Calculated properties

When silicon (Si) (space group Cmcm) is calculated with HSE06, the calculated E_g^dir is 1.87 eV and the calculated energy gap including spin-orbit interaction is 1.85 eV. When Si (Fd-3m) is measured, the smallest direct gap is 3.5 eV (single crystal, approximate) and the band gap is 1.1 eV (bulk).
We ran HSE06 on MnSrTlCl6 (space group P-3) and found that its calculated E_g^dir is 1.75 eV and its calculated energy gap including spin-orbit interaction is 1.65 eV.
We ran r2SCAN+U on W2ZnO6 (space group Cc) and found that its calculated E_g^dir is 0.80 eV and its calculated energy gap including spin-orbit interaction is 0.68 eV.
We ran HSE06 on KCa2AcSe4 (space group P2/m) and found that its calculated E_g^dir is 2.24 eV, its calculated energy gap including spin-orbit interaction is 2.16 eV and its calculated minimum direct band gap with spin-orbit coupling is 2.16 eV.
We ran HSE06 on Fe3Na5F14 (space group P4/mnc) and found that its calculated E_g^dir is 4.77 eV.
When RbAg3HfSe4 (space group P-43m) is calculated with HSE06, the calculated E_g^dir is 2.88 eV, the calculated energy gap including spin-orbit interaction is 2.07 eV and the calculated minimum direct band gap with spin-orbit coupling is 2.85 eV.
We ran HSE06 on NaTaBr6 (space group R-3) and found that its calculated E_g^dir is 2.92 eV, its calculated energy gap including spin-orbit interaction is 2.67 eV and its calculated minimum direct band gap with spin-orbit coupling is 2.70 eV.
We ran HSE06 on copper(I) selenide (Cu2Se) (space group P4212) and found that its calculated E_g^dir is 0.38 eV, its calculated energy gap including spin-orbit interaction is 0.14 eV and its calculated minimum direct band gap with spin-orbit coupling is 0.34 eV. Measurements on Cu2Se (fluorite, Fm-3m) find a band gap of 1.2 eV (300 K, direct, uncertain). Measurements on Cu2Se (phase not stated) find a band gap of 1.4 eV.
When Al2GeTe (space group I-42d) is calculated with HSE06+D3, the calculated E_g^dir is 1.56 eV, the calculated density is 4.10 g/cm^3 and the energy relative to competing phases is 25 meV/atom.
We ran r2SCAN on NiKH3 (space group P63/mmc) and found that its calculated E_g^dir is 1.17 eV.
We ran r2SCAN+rVV10 on CH6Cl3PZn (space group P1) and found that its calculated E_g^dir is 4.81 eV.
We ran r2SCAN+rVV10 on NbTl2Cl6 (space group I4/mmm) and found that its calculated E_g^dir is 0.45 eV and its calculated energy gap including spin-orbit interaction is 0.27 eV.